Calculated properties

Formula & Symmetry & Case & Method & Remark & Result \\
\hline
D03 YMg₃ & Fm-3m & - & DFT-r2SCAN & - & small-sphere absorption in water over the 400–700 nm range 17 μm²/μm³; small-sphere absorption in water over the 700–1350 nm range 4.8 μm²/μm³ \\
C₄H₁₂CoN₂O₆S₂ & P2₁/c & - & r²SCAN+rVV10 & - & electric field gradient Vzz at N -6.52 ×10²¹ V/m²; η of the EFG at N 0.38; abs(CQ) for N 3.22 MHz; highest NQR transition frequency for N 2.72 MHz; electric field gradient Vzz at Co -13.2 ×10²¹ V/m²; η of the EFG at Co 0.92 \\
Cd₃Mg₂Te₅ & Imm2 & - & DFT-PBEsol & - & lowest optical phonon frequency at Γ (imaginary shown as negative) 29.55 cm-1; isotropic average of the lattice thermal conductivity tensor at room temperature 3.770 W m-1 K-1; isotropic average of the lattice thermal conductivity tensor at room temperature in the absence of isotopic disorder 3.823 W m-1 K-1 \\
SrPd₂In & P6₃/mmc & (10-13) facet & DFT-r2SCAN & - & surface energy σ 0.87 J m⁻² \\
SrLaMg₂ & P4/mmm & - & DFT-r2SCAN & - & unscreened Drude plasma energy 2.90 eV; minimum Drude plasma frequency over polarization directions 1.99 eV; ħω of the lowest plasmon 9.78 eV; plasmonic quality factor −ε1/ε2 at 633 nm 0.42; solar absorptivity of the opaque material 40 %; visible transmittance T_vis at a film thickness of 10 nm 35 % \\
disilver oxide & Cmcm & - & DFT-r2SCAN & - & Ag 4d orbital occupancy per atom 9.8; barycentre of the filled part of the Ag 4d band referenced to the valence band edge Ev -3.54 eV; O 2p orbital occupancy per atom 5.1; barycentre of the filled part of the O 2p band referenced to the valence band edge Ev -3.74 eV \\
PdAu2In & P4/mmm & - & optB86b-vdW & - & electronic density of states near the Fermi level (within about 0.2 eV) 0.429 states/eV per atom; average band velocity magnitude at EF 6.958 10⁵ m/s \\
rutile germanium(IV) oxide & - & complex formed by a vacant Ge site and interstitial H & DFT-HSE06 & v_Ge–H_i can rearrange into a lower defect & magnetic moment (q = -2) 1 μ_B; magnetic moment (q = -3) 0 μ_B \\
zinc nitride fluoride & I-42d & - & DFT-r2SCAN & - & optical dielectric constant 4.58; ionic dielectric constant 10.9; RI 2.14; birefringence Δn 0.014; normal-incidence reflectivity from ε∞ 0.132; electronic polarizability volume 6.85 Å³ per formula unit \\
wurtzite zinc monoxide & P6₃mc & complex formed by Ag incorporated on the Zn sublattice and a vacant O site & DFT-HSE06 & - & metastable charge-state transition level (+/0) referenced to the VBM 1.66 eV; metastable charge-state transition level (+/0) under the CBM 0.87 eV; metastable charge-state transition level (0/-) referenced to the VBM 1.62 eV; metastable charge-state transition level (0/-) under the CBM 0.91 eV \\
cubic ThN(100)/cubic AlAs(100) & - & - & r²SCAN+rVV10 & this method failed a lab check: work of separation & work of interfacial separation 1.74 J m⁻² \\
V₂RhSi₂ & P4/mbm & - & PET-OMat-S (machine-learned potential) & - & C44 126.0 GPa; Poisson's ratio (Hill) 0.269; vL (polycrystal) 6.814 km s⁻¹; shear sound speed (polycrystalline) 3.833 km s⁻¹; Debye temperature from elastic constants 533.9 K \\
Mg3CdHg2Se6 & C2/m & - & DFT-PBEsol & - & effective mass of electrons 0.16 m0 \\
BaMg₂Sn₂ & P4/nmm & - & r²SCAN with spin–orbit coupling & The undoped crystal's own electrons and holes change the coefficient by 10 μV/K or more up to 10²¹ per cm³ at 300 K, up to 10²¹ at 600 K and up to 10²¹ at 900 K, and the second set's often at heavier doping and lower temperature too. Those values, of which some even have their sign reversed, hang on the overlap, and on giving electrons and holes the same relaxation time. r2SCAN can close a real gap. HSE06 gives these bands no gap & thermoelectric power of the undoped crystal parallel to the a axis at room temperature 3 μV K⁻¹; thermoelectric power of the undoped crystal parallel to the a axis at 600 K 2 μV K⁻¹ \\
ZrAgZnSn & Pmmm & - & DFT-r2SCAN & - & C44 60.5 GPa; C55 55.1 GPa; C66 73.4 GPa \\
PdC₁₀N₂H₁₀Cl₂ & P-1 & - & r²SCAN+rVV10 & - & conduction-band effective mass at 3° from [01−1] 3.5 m0; conduction-band effective mass at 6° from [111] 23 m0; effective electron mass at 26° to the a* axis 32 m0 \\